First-principles data

compound	space group	functional	result
thallium hexafluoroantimonate (TlSbF6)	R-3m	PBEsol	cell volume (hexagonal axes, 24 atoms) 408.9 Å³; volume per atom 17.04 Å³
AlCo2Fe	Fm-3m	SevenNet-l3i5 (machine-learned potential)	conventional cell volume (Z = 4) 185.6 Å³